{"compound": "rhombohedral K4ZnP2", "space_group": "#166", "method": "LAK", "volume of the unit cell (hexagonal axes, 21 atoms) [Å³]": 715.5}
{"compound": "orthorhombic La3BiO4Se3", "space_group": "#38", "method": "DFT-r2SCAN", "volume of the unit cell (Z = 2) [Å³]": 458.5}
{"compound": "BaMn3As3", "space_group": "P63/m", "method": "DFT-PBEsol", "volume of the unit cell (Z = 2) [Å³]": 264.6}
{"compound": "monoclinic C13H14O5", "space_group": "#4", "method": "r²SCAN+rVV10", "volume of the unit cell (Z = 2) [Å³]": 541.4}
{"compound": "monoclinic SrCa2Cu3O6", "space_group": "#12", "method": "SevenNet-0 (machine-learned potential)", "volume of the unit cell [Å³]": 301.8, "number of atoms in the cell": 24}
{"compound": "triclinic Cd2CP2O6Cl2·5H2O", "space_group": "#2", "method": "r²SCAN+rVV10", "volume of the unit cell [Å³]": 608.7, "number of atoms in the cell": 56, "volume per atom [Å³]": 10.87}
{"compound": "zinc-blende BN", "method": "BEEF-vdW", "volume of the unit cell (8 atoms) [Å³]": 47.68}
{"compound": "Mg2Hg2BeZn3S8", "space_group": "Pm", "method": "DFT-PBEsol", "volume of the unit cell (Z = 1) [Å³]": 332.8}
{"compound": "cubic Na3TeF", "space_group": "#221", "method": "DFT-r2SCAN", "volume of the unit cell [Å³]": 101.6, "number of formula units Z": 1, "volume per atom [Å³]": 20.33}
{"compound": "GeO", "space_group": "Fm-3m", "method": "MACE-MPA-0 (machine-learned potential)", "volume of the unit cell [Å³]": 109.6, "number of formula units Z": 4, "volume per atom [Å³]": 13.70}
{"compound": "SrPb2TeO6", "space_group": "R-3", "method": "DFT-r2SCAN", "volume of the unit cell (hexagonal axes) [Å³]": 463.8, "number of formula units Z": 3}
{"compound": "trigonal Tl4V2O7", "space_group": "#164", "method": "DFT-HSE06", "volume of the unit cell (13 atoms) [Å³]": 246.0}
{"compound": "monoclinic HgCdZn(SH)S2Cl", "space_group": "#6", "method": "HSE06+D3", "volume of the unit cell [Å³]": 174.0, "number of atoms in the cell": 8, "volume per atom [Å³]": 21.75}
{"compound": "cubic VCr2", "space_group": "#227", "method": "MACE-MPA-0 (machine-learned potential)", "volume of the unit cell (24 atoms) [Å³]": 301.3}
{"compound": "orthorhombic Zr2TiO6", "space_group": "#60", "method": "DFT-r2SCAN", "volume of the unit cell (36 atoms) [Å³]": 393.5}
{"compound": "cubic In2O", "space_group": "#224", "method": "PET-OMat-S (machine-learned potential)", "volume of the unit cell (Z = 2) [Å³]": 136.7, "volume per atom [Å³]": 22.79}
{"compound": "Mn2Fe2Rh5Hg3", "space_group": "Pmm2", "method": "DFT-r2SCAN", "volume of the unit cell [Å³]": 193.4, "number of atoms in the cell": 12}
{"compound": "monoclinic EuNi2In2", "space_group": "#12", "method": "DFT-r2SCAN", "volume of the unit cell [Å³]": 204.1, "number of atoms in the cell": 10}
{"compound": "LiMgCoNiGe2", "space_group": "P4mm", "method": "DFT-r2SCAN", "volume of the unit cell (12 atoms) [Å³]": 180.5}
{"compound": "YbCd6", "space_group": "I23", "method": "DFT-r2SCAN", "volume of the unit cell [Å³]": 3793, "number of formula units Z": 24, "volume per atom [Å³]": 22.58}
{"compound": "monoclinic Nb2SiSe4", "space_group": "#14", "method": "r²SCAN+rVV10", "volume of the unit cell (Z = 4) [Å³]": 602.6, "volume per atom [Å³]": 21.52}
{"compound": "Cu", "space_group": "Fm-3m", "method": "DFT-r2SCAN", "volume of the unit cell [Å³]": 45.84, "number of atoms in the cell": 4}
{"compound": "cubic NaLi2Bi", "space_group": "#225", "method": "DFT-r2SCAN", "volume of the unit cell [Å³]": 339.3, "number of formula units Z": 4, "volume per atom [Å³]": 21.21}
{"compound": "monoclinic In6AlGa3P10", "space_group": "#5", "method": "DFT-HSE06", "volume of the unit cell [Å³]": 937.1, "number of formula units Z": 2}
{"compound": "orthorhombic Pb2SnSTeSe", "space_group": "#44", "method": "DFT-PBEsol", "remark": "doubtful: it relaxed to a cell whose proportions differ from the given one's by over 8%", "volume of the unit cell [Å³]": 341.6, "number of formula units Z": 2}
{"compound": "triclinic RbMgAsBr5Cl", "space_group": "#1", "method": "DFT (LDA)", "volume of the unit cell [Å³]": 286.6, "number of atoms in the cell": 9}
{"compound": "monoclinic SbPO4", "space_group": "#11", "method": "r²SCAN+D3(BJ)", "volume of the unit cell (12 atoms) [Å³]": 160.5, "volume per atom [Å³]": 13.38}
{"compound": "tetragonal Li2MgH4", "space_group": "#139", "method": "WC", "volume of the unit cell (Z = 2) [Å³]": 147.3}
{"compound": "orthorhombic Ta2WSi6", "space_group": "#21", "method": "DFT-r2SCAN", "volume of the unit cell (18 atoms) [Å³]": 252.7}
{"compound": "h-MgO", "space_group": "P63/mmc", "method": "DFT-r2SCAN", "volume of the unit cell [Å³]": 44.01, "number of atoms in the cell": 4}
{"compound": "monoclinic TaO2(ClO2)", "space_group": "#4", "method": "DFT-PBE", "volume of the unit cell (Z = 2) [Å³]": 201.1}
{"compound": "HfSnS3", "space_group": "Cmc21", "method": "r²SCAN+rVV10", "volume of the unit cell [Å³]": 457.0, "number of formula units Z": 4}